Formula & Symmetry & Functional & Result \\
\hline
SrPtGa$_4$Si$_2$ & R$\bar{3}$m & r²SCAN+rVV10 & volume of the unit cell (hexagonal axes, Z = 3) 484.3 Å³ \\
MgSnF$_6$ & R$\bar{3}$ & DFT-r2SCAN & conventional cell volume (hexagonal axes, 24 atoms) 321.6 Å³; volume per atom 13.40 Å³ \\
NiAu$_4$ & I4/mmm & DFT-PBEsol & unit-cell volume 156.6 Å³; number of atoms in the cell 10 \\
ordered Hf$_{0.5}$Zr$_{0.5}$Si$_{0.5}$Ge$_{0.5}$ & Pm & TPSS & cell volume V (8 atoms) 141.9 Å³ \\
Na$_2$TiN$_2$ & P4/nmm & DFT-r2SCAN & unit cell volume 122.2 Å³; number of atoms in the cell 10; volume per atom 12.22 Å³ \\
Pb3SnSe2Te2 & P4mm & DFT-PBEsol & unit-cell volume 244.3 Å³; number of formula units Z 1 \\
CrMoN$_2$ & P$\bar{3}$m1 & SevenNet-l3i5 (machine-learned potential) & cell volume 37.90 Å³; number of formula units Z 1 \\
LaAsTe & Pnma & DFT-HSE06 & unit cell volume 341.2 Å³; number of atoms in the cell 12; volume per atom 28.43 Å³ \\